First-principles data

With r²SCAN with HSE06 band edges, we obtain for an Al_Zn center in ordered ZnGeAs1.5P0.5 in No. 5 (remark: further charges may be stable) a (+/0) level relative to the valence band maximum of 1.34 eV and a (+/0) level's depth below the conduction band minimum of 0.01 eV.
Calculations on a H_i center in BaZn(CO3)F2 in No. 176 with hybrid DFT (HSE06) yield a (+/-) level relative to the valence band maximum of 4.84 eV and a (+/-) level's depth below the conduction band minimum of 2.31 eV.
Calculations on the H_i–C_N complex in sinoite (disilicon dinitride oxide) with hybrid DFT (HSE06) (remark: C_N–H_i(-2) is lower with its parts further apart) yield a (0/2-) level relative to the valence band maximum of 5.53 eV and a (0/2-) level's depth below the conduction band minimum of 1.08 eV.
Calculations on O vacancy in MgZn3O4 in Pmn21 (site 2a at 0 0.17 0.62) with hybrid DFT (HSE06) (remark: further charges may be stable) yield a (2+/0) level relative to the valence band maximum of 1.96 eV and a (2+/0) level's depth below the conduction band minimum of 1.24 eV.